PBEsol+DMFT gives Nb₂Mn₂FeAl in Cmcm an electronic specific heat coefficient C_el/T of 65.88 mJ/(mol K²).

PBEsol+DMFT predicts that Pd₈InGa₂(001) in Immm (d_slab = 6.1 Å) has an electronic specific heat coefficient C_el/T of 11.49 mJ/(mol K²).

PBEsol+DMFT predicts that a (0001) film of RhPd (about 9 Å thick ({0001} on the underlying hexagonal axes)) has an electronic specific heat coefficient C_el/T of 7.674 mJ/(mol K²).

PBEsol+DMFT predicts that CrB-type NbB in Cmcm has an electronic specific heat coefficient C_el/T of 1.302 mJ/(mol K²). As measured, it has a Sommerfeld coefficient of 1.55 mJ/(mol K²).

PBEsol+DMFT gives a (101̄0)-oriented film of Sc₃Ga (~11 Å thick, outermost Sc replaced by Ti) an electronic specific heat coefficient C_el/T of 24.636 mJ/(mol K²).

PBEsol+DMFT gives V₃Te₂Se₄ in Cm (uniaxial strain ∥ [010]: +1%) an electronic specific heat coefficient C_el/T of 25.776 mJ/(mol K²).

PBEsol+DMFT gives VCo₂Ga in Fm3̄m an electronic specific heat coefficient C_el/T of 36.952 mJ/(mol K²).

PBEsol+DMFT predicts that Co2AgAl2 in I4/mmm has an electronic specific heat coefficient C_el/T of 35.425 mJ/(mol K²).

PBEsol+DMFT predicts that CoPt₃ in P4/nmm has an electronic specific heat coefficient C_el/T of 59.92 mJ/(mol K²).

PBEsol+DMFT predicts that PtCo₄Pd in P3m1 has an electronic specific heat coefficient C_el/T of 115.14 mJ/(mol K²).

PBEsol+DMFT gives InNiBi(110) in F4̄3m (d_slab = 4.5 Å) an electronic specific heat coefficient C_el/T of 3.600 mJ/(mol K²).

PBEsol+DMFT gives the (010) surface of TaPd2 in Immm (3.8 Å film) an electronic specific heat coefficient C_el/T of 5.157 mJ/(mol K²).